Calculated properties

the calcium mercury zinc selenide CaHg<sub>2</sub>Zn<sub>2</sub>Se<sub>5</sub> (I-4m2, no. 119) was studied in rVV10, where its cell volume per atom equals 28.7 Å^3/atom.
the calcium magnesium zinc selenide CaMgZn<sub>2</sub>Se<sub>4</sub> (Amm2, no. 38) was studied in DFT (PBEsol), where its cell volume per atom equals 27.4 Å^3/atom.
the Ta-Mo compound Ta<sub>2</sub>Mo<sub>3</sub> (C2/m, no. 12) was studied in MACE-MPA-0 (machine-learned potential), where its cell volume per atom equals 16.7 Å^3/atom.
K2NaAgO2 (P-4m2) was studied in DFT (PBEsol), where its cell volume per atom equals 16.6 Å^3/atom.
the scandium iron sulfide Sc<sub>6</sub>FeS<sub>2</sub> (P-62m, no. 189) was studied in r2SCAN meta-GGA, where its cell volume per atom equals 18.7 Å^3/atom.
the lead boride PbB<sub>6</sub> (Pm-3m, no. 221) was studied in r2SCAN meta-GGA, where its cell volume per atom equals 10.7 Å^3/atom.
Within r2SCAN meta-GGA, Pb5S4Se (R3m) is found to have a cell volume per atom of 29.6 Å^3/atom.
Ba2GeO4 (P21/m) was studied in r2SCAN meta-GGA, where its cell volume per atom equals 18.1 Å^3/atom.
Within DFT (PBEsol), the V-Cr-Mn compound V<sub>2</sub>CrMn (P4/mmm, no. 123) is found to have a cell volume per atom of 11.7 Å^3/atom.
BaCuFeCmO<sub>5</sub> (P4mm, no. 99) was studied in r²SCAN+U, where its cell volume per atom equals 13.2 Å^3/atom.
ScHf3Zr2N6 (C2/m) was studied in r2SCAN meta-GGA, where its cell volume per atom equals 11.7 Å^3/atom.
the barium thorium telluride Ba<sub>3</sub>ThTe<sub>7</sub> (Imm2, no. 44) was studied in r²SCAN+rVV10, where its cell volume per atom equals 38.4 Å^3/atom.
Within r2SCAN meta-GGA, Ba2 Cl4 K2 S1 (P4/nmm, no. 129) is found to have a cell volume per atom of 31.6 Å^3/atom.
ordered Sn<sub>0.5</sub>Ge<sub>0.5</sub> (C2/m, no. 12) was studied in PET-OMat-S (machine-learned potential), where its cell volume per atom equals 29.9 Å^3/atom.
Within r2SCAN meta-GGA, the scandium magnesium oxide Sc<sub>3</sub>MgO (Pm-3m, no. 221) is found to have a cell volume per atom of 18.0 Å^3/atom.
the yttrium aluminum fluoride YAlF<sub>6</sub> (Fm-3m, no. 225) was studied in PET-OMat-S (machine-learned potential), where its cell volume per atom equals 16.1 Å^3/atom.